DFT results

- triclinic C$_{10}$H$_7$Br$_2$NO$_2$ (P$\bar{1}$): r2SCAN+rVV10 H–N nearest-neighbor distance 1.02 Å, C–H nearest-neighbor distance 1.08 Å, C–O nearest-neighbor distance 1.23 Å, C–N nearest-neighbor distance 1.35 Å, nearest-neighbour C–C distance 1.38 Å, C–Br nearest-neighbor distance 1.89 Å
- Zr4FeN2 (Cmcm): r2SCAN meta-GGA Zr–N nearest-neighbor distance 2.25 Å, Zr–Fe nearest-neighbor distance 2.55 Å